Within r²SCAN with HSE06 band edges, the point defect In_Cd in Cu2CdSiTeSe3 (Cm, No. 8) is found to have a (+/0) level relative to the valence band maximum of 1.16 eV, a (+/0) level's depth below the conduction band minimum of 0.21 eV, a (0/-) level relative to the valence band maximum of 1.34 eV and a (0/-) level's depth below the conduction band minimum of 0.04 eV.

Within r²SCAN with HSE06 band edges, the point defect C_P in CdZnSi2P4 (I-4, No. 82) (remark: further charges may be stable) is found to have a (+/-) level relative to the valence band maximum of 0.08 eV and a (+/-) level's depth below the conduction band minimum of 2.05 eV.

Within r2SCAN meta-GGA, Mg on Al's site in wurtzite AlN (P63mc) is found to have a (0/-) level relative to the valence band maximum of 0.29 eV. Experiment gives AlN (wurtzite, P63mc) a defect level above the valence band of 510 meV (for Mg, acceptor activation energy).

The point defect H_i in Bi2Ti2O7 (C2/m, No. 12) was studied in DD-RSH-CAM, where its (+/0) level relative to the valence band maximum equals 3.43 eV and its (0/-) level relative to the valence band maximum equals 4.24 eV.

Within r²SCAN with HSE06 band edges, the point defect Al_Ga in Ga3O3(PO4) (R3m, No. 160) is found to have a (+/0) level relative to the valence band maximum of 1.09 eV and a (+/0) level's depth below the conduction band minimum of 4.34 eV.

Within DD-RSH-CAM, the point defect Sb_Sn in Li2SnSe3 (Cc, No. 9) is found to have a (+/0) level relative to the valence band maximum of 1.74 eV, a (+/0) level's depth below the conduction band minimum of 1.14 eV, a (0/-) level relative to the valence band maximum of 2.12 eV and a (0/-) level's depth below the conduction band minimum of 0.76 eV.

The point defect Vac_C in CH10AlFN2O6P2 (Cmcm, No. 63) was studied in DD-RSH-CAM, where its (2+/0) level relative to the valence band maximum equals 3.47 eV, its (2+/0) level's depth below the conduction band minimum equals 6.64 eV, its (0/2-) level relative to the valence band maximum equals 8.09 eV and its (0/2-) level's depth below the conduction band minimum equals 2.02 eV.

The point defect Ba_Tl in Rb3Tl2I5 (C2/m, No. 12) was studied in DD-RSH-CAM, where its (+/0) level relative to the valence band maximum equals 4.68 eV and its (+/0) level's depth below the conduction band minimum equals 0.13 eV.

Within HSE06 hybrid DFT, the point defect Cu_i in barite-type SrSO4 (remark: further charges may be stable) is found to have a (2+/+) level relative to the valence band maximum of 1.69 eV, a (2+/+) level's depth below the conduction band minimum of 6.41 eV, a (+/-) level relative to the valence band maximum of 5.39 eV and a (+/-) level's depth below the conduction band minimum of 2.70 eV.

Within HSE06 hybrid DFT, K on Zr's site in CsKZrS3 (C2/c) is found to have a (3+/+) level relative to the valence band maximum of 0.93 eV, a (3+/+) level's depth below the conduction band minimum of 2.07 eV, a (+/-) level relative to the valence band maximum of 1.40 eV and a (+/-) level's depth below the conduction band minimum of 1.60 eV.

The point defect Cl_S in Ta2Sb2S7 (Imm2, No. 44) (Wyckoff 4d, x = 0, y = 0.39, z = 0.58) was studied in r²SCAN+rVV10 with HSE06 band edges (remark: further charges may be stable), where its (+/0) level relative to the valence band maximum equals 0.64 eV and its (+/0) level's depth below the conduction band minimum equals 0.01 eV.

Within r²SCAN+rVV10 with HSE06 band edges, the point defect Vac_Te in Te (R-3, No. 148) is found to have a (0/2-) level relative to the valence band maximum of 0.33 eV and a (0/2-) level's depth below the conduction band minimum of 0.56 eV.

Within DD-RSH-CAM, the point defect S_F in burpalite (Na2CaZrSi2O7F2) (Wyck. 4e, frac. coords [0.37, 0.13, 0.99]) (remark: further charges may be stable) is found to have a (3+/+) level relative to the valence band maximum of 3.25 eV, a (3+/+) level's depth below the conduction band minimum of 6.23 eV, a (+/0) level relative to the valence band maximum of 4.05 eV, a (+/0) level's depth below the conduction band minimum of 5.42 eV, a (0/-) level relative to the valence band maximum of 4.75 eV and a (0/-) level's depth below the conduction band minimum of 4.73 eV.

Within PBE0, Si_Y-Zr_Y in bixbyite Y2O3 is found to have a (3+/2+) level relative to the valence band maximum of 0.90 eV, a (2+/0) level relative to the valence band maximum of 4.73 eV, a (0/-) level relative to the valence band maximum of 5.46 eV and a (-/2-) level relative to the valence band maximum of 5.87 eV.

The point defect Vac_Se in Zn3SeS2 (Cc, No. 9) was studied in r²SCAN with HSE06 band edges (remark: further charges may be stable), where its (2+/0) level relative to the valence band maximum equals 1.55 eV, its (2+/0) level's depth below the conduction band minimum equals 1.43 eV, its (0/2-) level relative to the valence band maximum equals 2.57 eV and its (0/2-) level's depth below the conduction band minimum equals 0.42 eV.

The point defect Vac_Be in K4BeP2 (R-3m, No. 166) was studied in HSE06 hybrid DFT, where its (2+/+) level relative to the valence band maximum equals 0.19 eV, its (2+/+) level's depth below the conduction band minimum equals 1.70 eV, its (+/0) level relative to the valence band maximum equals 1.08 eV and its (+/0) level's depth below the conduction band minimum equals 0.80 eV.

Within r²SCAN with HSE06 band edges, Tb on Ti's site in β-Al2TiO5 (Cmcm) (remark: further charges may be stable; 4f levels left out) is found to have a (3+/0) level relative to the valence band maximum of 1.19 eV, a (3+/0) level's depth below the conduction band minimum of 3.56 eV, a (0/-) level relative to the valence band maximum of 1.44 eV and a (0/-) level's depth below the conduction band minimum of 3.31 eV.

Within r²SCAN with HSE06 band edges, Zr vacancy in Pb3ZrTi2O9 (Cm) is found to have a (0/4-) level relative to the valence band maximum of 0.60 eV and a (0/4-) level's depth below the conduction band minimum of 2.78 eV.

The point defect As_Si in X1-Lu2SiO5 was studied in r²SCAN with HSE06 band edges, where its (+/-) level relative to the valence band maximum equals 3.67 eV and its (+/-) level's depth below the conduction band minimum equals 2.68 eV.

The point defect C_O in Pb4O(BO3)(PO4) (P21/c, No. 14) (Wyck. 4e, frac. coords [0.21, 0.72, 0.16]) was studied in r²SCAN with HSE06 band edges, where its (4+/3+) level relative to the valence band maximum equals 1.66 eV, its (4+/3+) level's depth below the conduction band minimum equals 2.25 eV, its (-/2-) level relative to the valence band maximum equals 2.14 eV and its (-/2-) level's depth below the conduction band minimum equals 1.77 eV.

The point defect Vac_O in Zr3SiO8 (I-42m, No. 121) (Wyck. 8i, x/a = 0.2, y/b = 0.2, z/c = 0.42) was studied in r²SCAN with HSE06 band edges, where its (2+/0) level relative to the valence band maximum equals 3.98 eV, its (2+/0) level's depth below the conduction band minimum equals 1.68 eV, its (0/-) level relative to the valence band maximum equals 5.07 eV, its (0/-) level's depth below the conduction band minimum equals 0.59 eV, its (-/2-) level relative to the valence band maximum equals 5.46 eV and its (-/2-) level's depth below the conduction band minimum equals 0.19 eV.

Within r²SCAN with HSE06 band edges, Cr on Cu's site in 2H-CuAlO2 (P63/mmc) is found to have a (+/0) level relative to the valence band maximum of 1.44 eV, a (+/0) level's depth below the conduction band minimum of 2.05 eV, a (0/-) level relative to the valence band maximum of 3.17 eV and a (0/-) level's depth below the conduction band minimum of 0.32 eV.

Within r²SCAN with HSE06 band edges, O on F's site in BaAl(BO3)F2 (P-62c) is found to have a (+/0) level relative to the valence band maximum of 1.66 eV, a (+/0) level's depth below the conduction band minimum of 6.64 eV, a (0/-) level relative to the valence band maximum of 2.91 eV and a (0/-) level's depth below the conduction band minimum of 5.40 eV.

The point defect Al_Zr in Sr6CaZr(BO3)6 (R-3, No. 148) was studied in r²SCAN with HSE06 band edges (remark: further charges may be stable), where its (0/-) level relative to the valence band maximum equals 1.54 eV and its (0/-) level's depth below the conduction band minimum equals 4.54 eV.